Simulation summary

When ordered Ga₀.₈In₀.₂As (space group I4̄m2) is calculated with DFT-PBEsol, the unit cell volume (20 atoms) is 474.2 Å³. When HfZr2O (space group C2) is calculated with DFT-r2SCAN, the cell volume V is 282.2 Å³ and the number of atoms in the cell is 16.